Calculated properties

## Mn5Rh in P-62m
OFR2 results
unit cell volume: 65.35 Å³
number of atoms in the cell: 6